DFT results

O4 Pt1 Sr3 in Pmma, orthorhombic; HSEsol; cell volume V (16 atoms): 245.9 Å³
C1 Ge1 Mg1 Se1 in R3m, rhombohedral; DFT (PBEsol); volume of the conventional unit cell (hexagonal axes): 232.8 Å³; number of formula units Z: 3